Q: What does r2SCAN+rVV10 give for amorphous ZnO-SiO2 (molar ratio 80:20) (remark: a learned potential made the glass)?
A: The harmonic heat capacity (100 K) is 0.248 J/(g K), the harmonic heat capacity (150 K) is 0.350 J/(g K), the harmonic heat capacity (200 K) is 0.428 J/(g K), the harmonic heat capacity (250 K) is 0.487 J/(g K), the harmonic heat capacity (300 K) is 0.532 J/(g K) and the harmonic heat capacity (400 K) is 0.591 J/(g K).

Q: What does r2SCAN+rVV10 give for amorphous In2O3-GeO2 (molar ratio 55:45) (remark: a learned potential made the glass)?
A: The harmonic heat capacity (500 K) is 0.458 J/(g K) and the harmonic heat capacity (600 K) is 0.472 J/(g K).

Q: What does r2SCAN+rVV10 give for amorphous TiO2-Ta2O5-GeO2-Nb2O5 (molar ratio 58:13.6:23.7:4.7) (remark: a learned potential made the glass)?
A: The harmonic heat capacity (500 K) is 0.565 J/(g K) and the harmonic heat capacity (600 K) is 0.587 J/(g K).

Q: What does r2SCAN+rVV10 give for amorphous Se72As23Ge5 (remark: a learned potential made the glass)?
A: The harmonic heat capacity (100 K) is 0.225 J/(g K), the harmonic heat capacity (150 K) is 0.267 J/(g K), the harmonic heat capacity (200 K) is 0.287 J/(g K), the harmonic heat capacity (250 K) is 0.298 J/(g K), the harmonic heat capacity (300 K) is 0.305 J/(g K) and the harmonic heat capacity (400 K) is 0.312 J/(g K).